Calculated properties

ordered Ba0.75Ca0.25O (space group Amm2)
functional: DFT-r2SCAN
remark: has imaginary modes; without LO-TO splitting
highest Γ-point phonon frequency: 334 cm^-1

YSc3C2Se2 (space group P3m1)
functional: DFT-r2SCAN
G: 81.5 GPa
Young's modulus of elasticity: 199 GPa
Poisson coefficient: 0.22
crystal density: 4.86 g/cm^3
bulk modulus (K): 117 GPa
universal anisotropy index A^U: 0.05

AgPdTe4 (space group P2/m)
functional: r2SCAN+rVV10
Fermi-level DOS projected onto Ag 4d orbitals (per eV per Ag atom): 0.16
Fermi-level DOS projected onto Pd 4d orbitals (per eV per Pd atom): 0.18
Fermi-level DOS projected onto Te 5s orbitals (per eV per Te atom): 0.024
Fermi-level DOS projected onto Te 5p orbitals (per eV per Te atom): 0.55

Na5P3O10 (space group C2/c)
functional: DFT-HSE06
calculated bandgap: 6.57 eV

Ca2HfO4 (space group Pbam), (110) surface
functional: DFT-r2SCAN
surface energy per unit area: 1.29 J/m2

AgTaS3 (space group Cmcm), Va_{S}, site 8f at 0 0.33 0.57
functional: r2SCAN with HSE06 band edges
remark: further charges may be stable
transition level ε(+1/+2) measured from the VBM: 0.28 eV
transition level ε(+1/+2) measured down from the CBM: 0.11 eV
transition level ε(0/+1) measured from the VBM: 0.36 eV
donor ionization energy (0/+1): 0.03 eV

ordered Sb2Se1.5S1.5 (001) (space group P2_1/m), outermost layer Se, subsurface Sb and S, from the bulk band edges
functional: DFT-HSE06
surface ionization potential: 5.61 eV

Sc6PdGa5 (space group Cmmm)
functional: DFT-r2SCAN
E_form: -0.68 eV/atom

CsCeSn2Cl8 (space group P-1)
functional: r2SCAN+U
Ce atomic magnetic moment μ(Ce): 0.99 μ_B

ordered Mg0.5Cd0.5S (space group R3m), +1% uniaxial strain along [0001]
functional: WC
volume per atom: 24.1 Å³ per atom

amorphous Si65Sc27Ta8 oxide
functional: DFT-r2SCAN
remark: a learned potential made the glass
E_form: -3.094 eV/atom

ordered Si0.5Ge0.5, interstitial La (La_{i}) diffusion, ordered zinc-blende, triply positive
functional: RPA+ on HSE06's orbitals
remark: In r2SCAN, at the highest saddle, a mostly empty level lies below the host's valence edge, so the defect may not quite hold this charge there; At the highest saddle the closed shell isn't the lowest electronic state; The program warned of gap_may_close
energy barrier for migration in three dimensions: 1.27 eV